First-principles data

r2SCAN+rVV10 and r2SCAN gives monoclinic LaKGeS4 (No. 4) (remark: signs depend on the cell's orientation) a piezoelectric strain coefficient (d34) of -4.9 pC/N and a piezoelectric strain coefficient (d36) of 3.1 pC/N.